Computed values

Compound & Space group & Functional & Electron effective mass mn* (density of states) [m_0] & NC (300 K) [cm^-3] & CB1–CB2 separation [eV] & Hole effective mass [m_0] & Hole density-of-states effective mass [m_0] & Valence-band effective DOS at 300 K [cm^-3] \\
\hline
orthorhombic Sc2ZrMoO8 & Cmmm, no. 65 & r2SCAN & 3.0 & 1.3e+20 & 0.34 & 2.1 & 2.1 & 7.9e+19 \\
BaRh2Ge4S6 & Pbca & r2SCAN & 1.7 & 5.5e+19 & 0.00 & 0.68 & 2.8 & 1.2e+20 \\